tetragonal Pb$_2$ZrTiO$_6$ (110) [perovskite (100)]/rhombohedral NaLuS$_2$ (10$\bar{1}$4) interface / r²SCAN+rVV10 / closest atomic contact across the interface 2.20 angstrom
hexagonal MoP (0001)/trigonal SnS$_2$ (0001) interface / r²SCAN+rVV10 / closest atomic contact across the interface 2.21 angstrom / interfacial dipole -1.29 eV
Pm-3m Ni3Si(100) on P42/nmc ZrO2(001) / r²SCAN+rVV10 / closest atomic contact across the interface 1.94 angstrom / interfacial dipole 0.41 eV
full-Heusler Co$_2$MnGe (111)/hexagonal CaIn$_2$P$_2$ (0001) interface / r²SCAN+rVV10 / closest atomic contact across the interface 2.32 angstrom / interfacial dipole -0.369 eV
body-centered cubic Na (110)/tetragonal AlGaAs$_2$ (100) [zincblende (110)] interface / r²SCAN+rVV10 / closest atomic contact across the interface 2.86 angstrom / interfacial dipole -1.59 eV
P63/mmc Ti(0001) on C2/m Ni3Sn4(100) / r²SCAN+rVV10 / closest atomic contact across the interface 2.38 angstrom
full-Heusler Co$_2$MnSn (100)/rhombohedral KHoS$_2$ (10$\bar{1}$4) interface / r²SCAN+rVV10 / closest atomic contact across the interface 2.34 angstrom / interfacial dipole 1.38 eV
orthorhombic TiGe$_2$ (010)/orthorhombic PbCl$_2$ (001) interface / r²SCAN+rVV10 / closest atomic contact across the interface 2.32 angstrom / interfacial dipole 0.87 eV
trigonal PtSe$_2$ (0001)/6H SiC (10$\bar{1}$0) interface / r²SCAN+rVV10 / closest atomic contact across the interface 1.99 angstrom
P6/mmm LaZn5(10-10) on P21/c Co2Al9(101) / r²SCAN+rVV10 / closest atomic contact across the interface 2.40 angstrom
cubic GaP (100)/SiO$_2$ (001) (I$\bar{4}$2d) interface / r²SCAN+rVV10 / closest atomic contact across the interface 1.69 angstrom / interfacial dipole -1.78 eV
Fm-3m HfC(100) on P21 HfZrO4(001) [ferroelectric hafnia (100)] / r²SCAN+rVV10 / closest atomic contact across the interface 2.07 angstrom / interfacial dipole -0.974 eV